Computed values

According to r²SCAN+rVV10 shifted to the HSE06 gap, CaSnCl6 (space group C2/m) has an onset of direct absorption at 1 per μm of 4.01 eV, a calculated onset above band gap of 0.20 eV, an onset of direct absorption at 10 per μm of 5.04 eV, a direct absorption at 589 nm of 0.00 per μm and an efficiency of an ideal solar cell 0.5 μm thick by direct absorption of 0.0 %. According to r²SCAN+rVV10 shifted to the HSE06 gap, C$_{10}$H$_{4}$N$_{2}$S$_{4}$ (space group P2$_{1}$/c) has an onset of direct absorption at 1 per μm of 3.06 eV, a calculated onset above band gap of 0.00 eV, an onset of direct absorption at 10 per μm of 3.06 eV, a direct absorption at 589 nm of 0.00 per μm and an efficiency of an ideal solar cell 0.5 μm thick by direct absorption of 3.3 %. At the r²SCAN+rVV10 shifted to the HSE06 gap level, C$_{9}$H$_{12}$N$_{4}$S (space group P$\bar{1}$) shows an onset of direct absorption at 1 per μm of 3.22 eV, a calculated onset above band gap of 0.03 eV, an onset of direct absorption at 10 per μm of 3.41 eV, a direct absorption at 589 nm of 0.00 per μm and an efficiency of an ideal solar cell 0.5 μm thick by direct absorption of 2.5 %. At the r²SCAN shifted to the HSE06 gap level, Fr2Mg3H8 (space group C2/m) shows an onset of direct absorption at 1 per μm of 4.26 eV, a calculated onset above band gap of 0.94 eV, an onset of direct absorption at 10 per μm of 4.72 eV, a direct absorption at 589 nm of 0.00 per μm and an efficiency of an ideal solar cell 0.5 μm thick by direct absorption of 0.1 %. At the r²SCAN+rVV10 shifted to the HSE06 gap level, C$_{8}$H$_{12}$ClCu (space group P$\bar{1}$) shows an onset of direct absorption at 1 per μm of 5.42 eV, a calculated onset above band gap of 0.18 eV, an onset of direct absorption at 10 per μm of 5.64 eV, a direct absorption at 589 nm of 0.00 per μm and an efficiency of an ideal solar cell 0.5 μm thick by direct absorption of 0.0 %. At the r²SCAN shifted to the HSE06 gap level, GdLi$_{2}$IO$_{6}$ (space group R$\bar{3}$) shows an onset of direct absorption at 1 per μm of 5.11 eV, a calculated onset above band gap of 0.36 eV, an onset of direct absorption at 10 per μm of 5.78 eV, a direct absorption at 589 nm of 0.00 per μm and an efficiency of an ideal solar cell 0.5 μm thick by direct absorption of 0.0 %. According to r²SCAN shifted to the HSE06 gap, Ga$_{2}$Ca$_{2}$O$_{5}$ (space group Ima2) has an onset of direct absorption at 1 per μm of 4.75 eV, a calculated onset above band gap of 0.72 eV, an onset of direct absorption at 10 per μm of 5.49 eV, a direct absorption at 589 nm of 0.00 per μm and an efficiency of an ideal solar cell 0.5 μm thick by direct absorption of 0.0 %. According to r²SCAN shifted to the HSE06 gap, KGaP2O7 (space group P21/c) has an onset of direct absorption at 1 per μm of 7.67 eV, a calculated onset above band gap of 0.98 eV, an onset of direct absorption at 10 per μm of 8.46 eV, a direct absorption at 589 nm of 0.00 per μm and an efficiency of an ideal solar cell 0.5 μm thick by direct absorption of 0.0 %. At the r²SCAN+U shifted to the HSE06 gap level, Be$_{2}$CeRbCl$_{8}$ (space group R$\bar{3}$) shows an onset of direct absorption at 1 per μm of 5.62 eV, a calculated onset above band gap of 0.81 eV, an onset of direct absorption at 10 per μm of 7.43 eV, a direct absorption at 589 nm of 0.00 per μm and an efficiency of an ideal solar cell 0.5 μm thick by direct absorption of 0.0 %. At the r²SCAN shifted to the HSE06 gap+SOC level, Be$_{2}$PbTl$_{2}$F$_{8}$ (space group R$\bar{3}$m) shows an onset of direct absorption at 1 per μm of 5.55 eV, a calculated onset above band gap of 0.23 eV, an onset of direct absorption at 10 per μm of 5.55 eV, a direct absorption at 589 nm of 0.00 per μm and an efficiency of an ideal solar cell 0.5 μm thick by direct absorption of 0.0 %. According to r²SCAN+rVV10 shifted to the HSE06 gap, AuCdCsSe$_{2}$ (space group Cmme) has an onset of direct absorption at 1 per μm of 3.19 eV, a calculated onset above band gap of 0.46 eV, an onset of direct absorption at 10 per μm of 3.59 eV, a direct absorption at 589 nm of 0.00 per μm and an efficiency of an ideal solar cell 0.5 μm thick by direct absorption of 2.4 %. According to r²SCAN shifted to the HSE06 gap, ordered Sr$_{0.5}$Ca$_{0.5}$NpO$_{4}$ (space group P2/c) has an onset of direct absorption at 1 per μm of 3.07 eV, a calculated onset above band gap of 0.04 eV, an onset of direct absorption at 10 per μm of 3.17 eV, a direct absorption at 589 nm of 0.00 per μm and an efficiency of an ideal solar cell 0.5 μm thick by direct absorption of 3.6 %. At the r²SCAN shifted to the HSE06 gap level, NaTmS$_{2}$O$_{8}$ (space group P2$_{1}$/m) (remark: 4f levels left out) shows an onset of direct absorption at 1 per μm of 8.04 eV, a calculated onset above band gap of 0.18 eV, an onset of direct absorption at 10 per μm of 8.17 eV, a direct absorption at 589 nm of 0.00 per μm and an efficiency of an ideal solar cell 0.5 μm thick by direct absorption of 0.0 %. According to r²SCAN shifted to the HSE06 gap+SOC, TlLiGeF$_{6}$ (space group P312) has an onset of direct absorption at 1 per μm of 6.07 eV, a calculated onset above band gap of 0.10 eV, an onset of direct absorption at 10 per μm of 6.17 eV, a direct absorption at 589 nm of 0.00 per μm and an efficiency of an ideal solar cell 0.5 μm thick by direct absorption of 0.0 %. According to r²SCAN+U shifted to the HSE06 gap, CrRbP$_{2}$O$_{7}$ (space group P2$_{1}$/c) has an onset of direct absorption at 1 per μm of 5.07 eV, a calculated onset above band gap of 0.04 eV, an onset of direct absorption at 10 per μm of 6.29 eV, a direct absorption at 589 nm of 0.00 per μm and an efficiency of an ideal solar cell 0.5 μm thick by direct absorption of 0.0 %. At the r²SCAN+rVV10 shifted to the HSE06 gap level, CeLi$_{3}$Te$_{3}$ (space group R$\bar{3}$) shows an onset of direct absorption at 1 per μm of 3.64 eV, a calculated onset above band gap of 1.03 eV, an onset of direct absorption at 10 per μm of 4.16 eV, a direct absorption at 589 nm of 0.00 per μm and an efficiency of an ideal solar cell 0.5 μm thick by direct absorption of 0.7 %.